Computed values

gamma-MoC (P-6m2, hexagonal), uniaxial strain ∥ [11-20]: -0.75%
functional: LDA
DOS near E_F (about ±0.2 eV): 0.208 states/eV per atom
average band velocity magnitude at E_F: 5.767 10⁵ m/s

Au3In intermetallic (Pmmn, orthorhombic), (100) slab, 9.4 Å thick film
functional: PBE
DOS near E_F (about ±0.2 eV): 0.357 states/eV per atom

TiRu2Cu intermetallic (P4/mmm, tetragonal)
functional: PBE
DOS near E_F (about ±0.2 eV): 1.164 states/eV per atom
average band velocity magnitude at E_F: 2.732 10⁵ m/s

LiPt (P-6m2)
functional: PBE
remark: doubtful
DOS near E_F (about ±0.2 eV): 0.311 states/eV per atom

CaGa intermetallic (Cmcm, orthorhombic)
functional: PBE
DOS near E_F (about ±0.2 eV): 0.524 states/eV per atom
average band velocity magnitude at E_F: 5.176 10⁵ m/s

Zr2NbO6 (zirconium niobium oxide) (Immm, orthorhombic)
functional: PBE
DOS near E_F (about ±0.2 eV): 0.629 states/eV per atom

hexagonal WC (P-6m2, hexagonal)
functional: PBE
DOS near E_F (about ±0.2 eV): 0.145 states/eV per atom
direction-averaged ω_p: 3.129 eV
unscreened plasma energy in the basal plane: 3.154 eV
c-axis unscreened plasma energy: 3.079 eV
ρ_0λ averaged over transport directions: 26.72 10⁻¹⁶ Ω m²
resistivity–mean free path product in the basal plane: 25.38 10⁻¹⁶ Ω m²

Zr2HfC (P63/mmc), on the lattice of Zr2RuC
functional: WC
DOS near E_F (about ±0.2 eV): 0.394 states/eV per atom